Simulation summary

Na$_{3}$AgBr$_{4}$ (Pm$\bar{3}$m); r²SCAN+rVV10; heat of formation -1.5 eV per atom
C32H32N2 (P-1); r²SCAN+rVV10; heat of formation 0.0 eV per atom
VMo$_{2}$Te$_{6}$ (C2/m); r²SCAN+rVV10; heat of formation -0.3 eV per atom
Pb$_{5}$ZnS$_{3}$Se$_{3}$ (R3); DFT-r2SCAN; heat of formation -0.5 eV per atom